Calculated properties

r²SCAN+U predicts that MgMnSiO5 in P-1 has a bulk elastic modulus of 129 GPa. r2SCAN meta-GGA predicts that InPd₂La in P6₃/mmc has a superconducting transition temperature for μ* = 0.10 of 0.35 K and a superconducting transition temperature for μ* = 0.16 of 0.00 K. r2SCAN meta-GGA gives Ru₄Si₃ in Pnma an elastic stiffness constant C11 of 332 GPa, an elastic stiffness constant C12 of 228 GPa, an elastic stiffness constant C13 of 160 GPa, an elastic stiffness constant C22 of 463 GPa, an elastic stiffness constant C23 of 224 GPa and an elastic stiffness constant C33 of 335 GPa. r²SCAN+U predicts that CoZnLa₂O₆ in R3̄ has a 298 K rms displacement ⟨u_c²⟩^(1/2) of oxygen atoms of 0.100 Å and an rms displacement of O perpendicular to c at 298 K of 0.089 Å. r2SCAN meta-GGA predicts that the (101) surface of Sr3NiCu2 in Pnma (no spin) has a work function φ of 2.30 eV. r²SCAN+rVV10 gives amorphous Y83Si17 oxide (remark: a learned potential made the glass; this method failed its lab check; its conductivities tend to be low) a kAF (T = 600 K) of 0.962 W/m-K. r2SCAN meta-GGA gives RhMgGe in I4/mmm a ⟨q_Bader⟩(Mg) of 1.60 e, a ⟨q_Bader⟩(Rh) of -0.95 e and a ⟨q_Bader⟩(Ge) of -0.66 e. r2SCAN meta-GGA predicts that the (1 1 1) surface of IrBa₂O₄ in C2/c has a work function φ of 2.34 eV. HSE06 hybrid DFT predicts that Mo migration by the interstitial mechanism in HfO2 in P21/c (monoclinic, charge +2, unpaired electrons: 2) has a ΔEm ([1 0 1] direction) of 2.81 eV. DFT-LDA predicts that CoLaH₆ in R3̄m (-0.5% biaxial strain in the (0001) plane) has an atomic volume of 7.8 Å³/atom. r2SCAN meta-GGA predicts that Cr₄AlCuS₈ in F4̄3m has a vibrational free energy F_vib at T = 50 K of 48 meV atom⁻¹, a vibrational free energy F_vib at T = 100 K of 47 meV atom⁻¹, a vibrational free energy F_vib at T = 200 K of 36 meV atom⁻¹, a vibrational free energy F_vib at T = 298 K of 16 meV atom⁻¹, a vibrational free energy F_vib at T = 600 K of -85 meV atom⁻¹ and a vibrational free energy F_vib at T = 1000 K of -276 meV atom⁻¹. r2SCAN meta-GGA gives the vacancy-F pair (V_Si–F_O) in alpha-quartz SiO₂ (remark: v_Si(-3) may not be converged) a binding energy Eb ((F_O-V_Si) (q = -2) formed from F_O (q = +1) + V_Si (q = -3), positive means attraction) of 5.82 eV.